First-principles data

[SevenNet-0+D3(BJ) (machine-learned potential)] monoclinic Br3Cl3Cs2Cu2 (Cm, No. 8): unit cell volume (20 atoms) = 554.8 Å³
[PET-OMAD-S (machine-learned potential)] rhombohedral zinc cyanamide (R-3m, No. 166): conventional cell volume (hexagonal axes, 12 atoms) = 126.2 Å³
[OFR2] Nb4AlC3 (P63/mmc): unit cell volume = 206.4 Å³, number of atoms in the cell = 16, volume per atom = 12.90 Å³
[r²SCAN] Ni6IrZn3Ga2 (P-3m1): conventional cell volume = 288.7 Å³, number of formula units Z = 2